Calculated properties

When CaZrO3 (P3m1) is calculated with rigid-ion Morse (force field), the conventional cell volume is 64.44 Å³ and the number of atoms in the cell is 5.
When PaAsSe (P4/nmm) is calculated with mBEEF (remark: doubtful), the conventional cell volume (6 atoms) is 131.6 Å³.
When In4GaB2P7 (Imm2) is calculated with MACE-MPA-0 (machine-learned potential), the conventional cell volume (28 atoms) is 587.5 Å³.
We ran r²SCAN+D3(BJ) on Sc3Rh (Pnma) and found that its conventional cell volume (Z = 4) is 334.0 Å³.